Calculated properties

crystal & symmetry & functional & E − E_fcc [meV atom⁻¹] \\
\hline
aluminium (Al) & No. 229 & RPA@r²SCAN & 112.4 \\